Computed values

| compound | method | remark | result |
|---|---|---|---|
| P-6m2 WN(0001) on P-3m1 MgO2H2(0001) | r²SCAN+rVV10 | this method failed a lab check: work of separation | ideal work of separation (W_sep) 0.57 J/m² |
| LiCl(100) [Fm-3m]/CaGeN2(001) [I-42d], coincidence cell 2 | r²SCAN+rVV10 | - | ideal work of separation (W_sep) 0.778 J/m²; shortest interatomic distance across the interface 1.95 Å; interface dipole potential 0.298 eV |
| AgInS2(110) [I-42d]/PbTe(110) [Fm-3m] | r²SCAN+rVV10 | - | ideal work of separation (W_sep) 0.549 J/m²; shortest interatomic distance across the interface 2.77 Å; interface dipole potential 1.10 eV |
| Cu6Sn5(100) [C2/c]/InGaP2(100) [P-4m2] [zincblende (110)] | r²SCAN+rVV10 | this method failed a lab check: work of separation | ideal work of separation (W_sep) 1.17 J/m² |
| As(0001) [R-3m]/Nb3Se4(10-10) [P6_3/m] | r²SCAN+rVV10 | - | ideal work of separation (W_sep) 0.929 J/m²; shortest interatomic distance across the interface 2.62 Å; ΔΦ (As relative to Nb3Se4) 1.03 eV |
| Ca3BiN(110) [Pm-3m]/SrTiO3(110) [Pm-3m] | r²SCAN+rVV10 | - | ideal work of separation (W_sep) 0.868 J/m²; shortest interatomic distance across the interface 2.28 Å |
| AlTi4N3(0001) [P6_3/mmc]/BAsO4(100) [I-4] | r²SCAN+rVV10 | this method failed a lab check: work of separation | ideal work of separation (W_sep) 4.95 J/m² |
| CaPtO3(010) [Cmcm]/GaSe(0001) [P-6m2] | r²SCAN+rVV10 | - | ideal work of separation (W_sep) 0.556 J/m²; shortest interatomic distance across the interface 3.13 Å; interface dipole potential -1.85 eV |